Calculated properties

| Compound | Space group | System | Theory | Remark | Result |
|---|---|---|---|---|---|
| elemental magnesium | P6_3/mmc | - | r²SCAN | - | interband part of Im ε(ω) at a photon energy of 0.5 eV 112; interband part of Im ε(ω) at a photon energy of 0.75 eV 168; interband part of Im ε(ω) at a photon energy of 1 eV 50; interband part of Im ε(ω) at a photon energy of 1.25 eV 22; interband part of Im ε(ω) at a photon energy of 1.5 eV 13; interband part of Im ε(ω) at a photon energy of 2 eV 7.0 |
| iodotrifluoromethane | Cmc2_1 | +1.5% biaxial (010) strain at constant perpendicular cell length | HSE06+BSE | - | binding energy of the first direct exciton 2.563 eV; energy of the lowest optically active exciton 3.783 eV |
| ZnAlNO | Pca2_1 | - | r²SCAN+D3(BJ) | - | electron band mass 0.31 m0 |
| CaNi2TeO6 | R3 | at 600 K | r²SCAN+U | - | phonon frequency below which 50% of the heat is carried for a grain size of 100 nm 79 cm^-1; phonon frequency below which 90% of the heat is carried for a grain size of 100 nm 178 cm^-1 |
| La18.18Si18.18O63.64 glass | - | Sn_Si, avg. over sites | HSE06 | this method missed its lab check; a learned potential made the glass | vertical (Franck–Condon) 0 → -1 transition level above the VBM 5.76 eV; vertical charge transition level below the CBM, charge 0 to -1 0.09 eV; vertical (Franck–Condon) -1 → 0 transition level above the VBM 1.70 eV; vertical charge transition level below the CBM, charge -1 to 0 4.13 eV; vertical (Franck–Condon) -1 → -2 transition level above the VBM 4.74 eV; vertical charge transition level below the CBM, charge -1 to -2 1.09 eV |
| BaPt3Cu2 | P6/mmm | - | PBEsol+SOC | - | resistivity ρa at T = 300 K 34 μΩ cm; ρ (I ∥ c) at 300 K 28 μΩ cm |
| Ba3NiTe4 | P4/nmm | - | r²SCAN | - | highest magnetic moment on any atom 0.60 μ_B; saturation magnetic polarisation Js 0.00 T; absolute value of the spin polarization at EF 0.00 %; energy gain of the FM state over the most stable alternative spin configuration -18 meV per magnetic atom |
| CaPtSi2 | Cmcm | - | r²SCAN | - | average volume of calcium atoms by Bader partitioning 13.3 Å³; average volume of platinum atoms by Bader partitioning 26.4 Å³; average volume of silicon atoms by Bader partitioning 17.4 Å³ |